Calculated properties

r2SCAN with spin–orbit coupling predicts that ZnMnGeO4 (space group Pnma) has a magnetic anisotropy constant K of 0.033 MJ/m³ and a magnetic anisotropy energy (MAE) of 0.017 meV per magnetic atom.
HSE06 with spin–orbit coupling gives electron carriers in Ba3SiO5 (space group P-43m) a maximum power factor per unit relaxation time (PF/τ) at 300 K of 2.6 ×10¹⁰ W/(m K² s), a maximum power factor per unit relaxation time (PF/τ) at 600 K of 6.8 ×10¹⁰ W/(m K² s) and a maximum power factor per unit relaxation time (PF/τ) at 900 K of 11 ×10¹⁰ W/(m K² s).
r2SCAN+rVV10 predicts that KSmSiSe4 (space group P2_1) has an E(VB) − E(VB−1) of 0.03 eV.
r2SCAN gives CeFeGe3 (space group I4mm) a ρ × λ (worst axis) of 31.3 ×10⁻¹⁶ Ω m² and a current spin polarization of 63 %.